Simulation summary

According to r²SCAN shifted to the HSE06 gap, FGaO (Fddd, orthorhombic) has a real part of the refractive index for E ∥ a at 589 nm of 1.77, a nb(589 nm) of 1.79 and a refractive index nc at 589 nm of 1.79.